[r2SCAN meta-GGA] InAl [P21/m]: unit cell volume = 84.84 Å³, number of formula units Z = 2
[r2SCAN meta-GGA] normal spinel Mg2TiO4 [Fd-3m]: cell volume (56 atoms) = 588.0 Å³
[r2SCAN meta-GGA] Zr2SnGeTe2 [P-4m2]: cell volume V = 139.0 Å³, number of formula units Z = 1, volume per atom = 23.16 Å³
[DFT (PBEsol)] K2LiAgBr2Cl2 [Pmm2]: unit cell volume = 218.5 Å³, number of formula units Z = 1
[rev-vdW-DF2] tungsten tantalum silicide W3TaSi5 [Cm, monoclinic]: unit cell volume (Z = 2) = 262.2 Å³, volume per atom = 14.56 Å³
[r2SCAN+rVV10] RbPdHBr6 [P-1]: unit cell volume = 264.2 Å³, number of formula units Z = 1
[r2SCAN+SOC] MoPt2-type Pt2V [Immm, orthorhombic]: unit cell volume (Z = 2) = 86.24 Å³
[r2SCAN meta-GGA] AlCdS2Cl [P2/m, monoclinic]: cell volume = 114.5 Å³, number of formula units Z = 1
[PET-OMat-S (machine-learned potential)] Ge3Si2 [R3m, rhombohedral]: cell volume V (hexagonal axes) = 670.2 Å³, number of formula units Z = 6
[r2SCAN meta-GGA] HfGe [Pnma]: volume of the unit cell (Z = 4) = 145.2 Å³
[r2SCAN+U] strontium molybdenum oxide Sr2MoO4 [Cmce, orthorhombic]: cell volume (56 atoms) = 810.9 Å³, volume per atom = 14.48 Å³
[r2SCAN meta-GGA] In3P2As [P63mc]: unit cell volume = 319.5 Å³, number of formula units Z = 2
[HSE06 hybrid DFT] Al3InSbAs3 [P3m1, trigonal]: unit-cell volume = 206.3 Å³, number of formula units Z = 1
[r2SCAN meta-GGA] Ta-Ni-Al compound Ta4NiAl [I422, tetragonal]: cell volume V (12 atoms) = 195.0 Å³
[r2SCAN+rVV10] Cu2Te2I [Immm, orthorhombic]: cell volume V (10 atoms) = 257.1 Å³
[r2SCAN+rVV10] Cs2LiInBi2 [P-4m2]: volume of the conventional unit cell (Z = 1) = 224.0 Å³
[PBE+U] strontium cobalt molybdenum oxide Sr2CoMoO6 [C2/m, monoclinic]: volume of the conventional unit cell = 254.8 Å³, number of atoms in the cell = 20, volume per atom = 12.74 Å³
[r2SCAN meta-GGA] TbPd2In [Fm-3m]: unit-cell volume = 308.8 Å³, number of atoms in the cell = 16, volume per atom = 19.30 Å³
[r2SCAN meta-GGA] Sr-Pt-Au compound Sr6PtAu5 [Cmmm, orthorhombic]: conventional cell volume = 648.2 Å³, number of formula units Z = 2
[GAM] Ta4AsP7 [P1]: cell volume = 182.4 Å³, number of formula units Z = 1
[rVV10] cadmium iodide CdI2 [P-3m1, trigonal]: conventional cell volume (15 atoms) = 548.4 Å³, volume per atom = 36.56 Å³
[r2SCAN meta-GGA] yttrium tantalum oxide YTaO4 [I41/amd, tetragonal]: volume of the unit cell (24 atoms) = 350.6 Å³
[PBE0] cubic double perovskite TaAlSr2O6: volume of the conventional unit cell = 470.8 Å³, number of atoms in the cell = 40
[EAM (force field)] Pd5Ag [C2/m]: cell volume V (Z = 2) = 180.1 Å³
[rigid-ion Morse (force field)] strontium zirconium titanium oxide Sr2ZrTiO6 [P4mm, tetragonal] (remark: doubtful): unit-cell volume = 133.1 Å³, number of formula units Z = 1, volume per atom = 13.31 Å³
[r2SCAN meta-GGA] ArKTeF7 [Cmcm, orthorhombic]: unit cell volume = 796.0 Å³, number of formula units Z = 4
[r2SCAN+rVV10] calcium bismuth oxide CaBi4O9 [P-3, trigonal]: conventional cell volume (28 atoms) = 433.2 Å³, volume per atom = 15.47 Å³
[r2SCAN+rVV10] NaCl-type ThAs: unit-cell volume (Z = 4) = 215.2 Å³
[HSE06+D3(BJ)] MgPb2I6 [C2/m]: unit-cell volume = 684.1 Å³, number of atoms in the cell = 18, volume per atom = 38.00 Å³
[HSE06 hybrid DFT] GeSi3 [P-4m2, tetragonal]: cell volume = 165.9 Å³, number of formula units Z = 2, volume per atom = 20.73 Å³
[r2SCAN+rVV10] Y4AsTe3 [R-3m, rhombohedral]: cell volume (hexagonal axes) = 667.9 Å³, number of formula units Z = 3
[DFT (PBEsol)] barium lead oxide BaPbO3 [Imma, orthorhombic]: unit cell volume (20 atoms) = 321.1 Å³, volume per atom = 16.05 Å³